| Crystal | Symmetry | Theory | Result |
|---|---|---|---|
| orthorhombic Co3V5Y | Pmma | r²SCAN | volume of the conventional unit cell (36 atoms) 516.2 Å³ |
| orthorhombic Cl4FeTl | Pmn21 | GGA-PBE | unit-cell volume (12 atoms) 419.2 Å³; volume per atom 34.93 Å³ |
| C16H12N8PdPtS4 | C2/m | r2SCAN+rVV10 | volume of the unit cell 1140 Å³; number of atoms in the cell 84; volume per atom 13.57 Å³ |
| Na2BrCl | P4/mmm | TPSS | unit-cell volume 99.95 Å³; number of atoms in the cell 4; volume per atom 24.99 Å³ |
| triclinic C3H15Mo3N3S4 | P-1 | r2SCAN+rVV10 | unit cell volume 604.8 Å³; number of formula units Z 2 |
| monoclinic Ga6NbTa | C2/m | GGA-PBE | unit-cell volume 258.3 Å³; number of formula units Z 2 |
| rhombohedral BiBrCa2 | R-3m | r²SCAN | cell volume V (hexagonal axes) 396.1 Å³; number of atoms in the cell 12 |
| orthorhombic Hf4Ni | Ibam | PET-OMat-S (machine-learned potential) | unit cell volume (Z = 4) 398.0 Å³; volume per atom 19.90 Å³ |